crystal & space group & theory & cell volume (Z = 4) [Å³] \\
\hline
orthorhombic sodium hydroxide & Pnma, orthorhombic & DFT-PBE & 154.4 \\